Computed values

compound & space group & method & result \\
\hline
Mo2Pd & C2/m, monoclinic & r2SCAN meta-GGA & unit cell volume (48 atoms) 738.2 Å³; volume per atom 15.38 Å³ \\
beta-SrGe(PO4)2 & - & r2SCAN meta-GGA & conventional cell volume 292.8 Å³; number of formula units Z 2 \\
RbLiTe & P4/nmm, tetragonal & r2SCAN meta-GGA & cell volume (6 atoms) 195.5 Å³ \\
Cu3HgTe4 & P-43m, cubic & DFT-LDA & unit-cell volume (8 atoms) 179.6 Å³ \\